Crystal  Space group  Theory  Remark  Result
Ni$_2$La$_2$I  P$\bar{6}$m2, No. 187  r2SCAN meta-GGA  -  net magnetic moment 0.00 μB/formula unit
Fe$_3$Mn  P4/mmm, No. 123  DFT-LDA  other calculations of this phase find no net moment  net moment 7.24 μB/formula unit
ScHf4TaGe4  Pm  r2SCAN meta-GGA  -  total magnetic moment 0.00 μB per formula unit
RhNiCo  Imm2, No. 44  r2SCAN meta-GGA  -  total magnetic moment 3.70 μB per formula unit
VMg$_2$B$_6$  R$\bar{3}$m, No. 166  DFT (PBE)  -  net moment per formula unit 0.00 μB
stannite-type SnHgCu$_2$Se$_4$  -  HSE06 hybrid DFT  -  magnetic moment 0.00 μB/formula unit
CrCa$_2$O$_3$Br  P4/nmm, No. 129  r2SCAN meta-GGA  not the ground state  net moment per formula unit 3.00 μB
FeRuSrGe2  No. 22  DFT (PBEsol)  another spin order may be lower  total magnetic moment 1.6 μB per formula unit
GaSrF  Cmcm, No. 63  r2SCAN meta-GGA  -  magnetic moment 0.00 μB/formula unit
Tl$_2$Li$_2$SiO$_4$  C2, No. 5  r2SCAN meta-GGA  -  total magnetic moment per formula unit 0.00 μB
CrO$_3$  P4/nmm, No. 129  r2SCAN+rVV10  -  magnetic moment 0.00 μB per formula unit
HfZr2Rh3  Immm  r2SCAN+rVV10  -  total spin moment per formula unit 0.00 μB
Ni$_4$Co$_2$FeMn  Pmm2, No. 25  r2SCAN meta-GGA  another spin order may be lower  total magnetic moment 12.66 μB per formula unit
NiRb$_2$Se$_3$  C2/m, No. 12  r2SCAN meta-GGA  -  net magnetic moment 0.00 μB/formula unit
Sn$_2$CuCoHf$_2$  I$\bar{4}$2d, No. 122  r2SCAN meta-GGA  -  total magnetic moment 0.00 μB per formula unit
Al$_8$Fe$_3$KO$_{17}$  Cm, No. 8  PBE+U  another spin order may be lower  total spin moment per formula unit 4.99 μB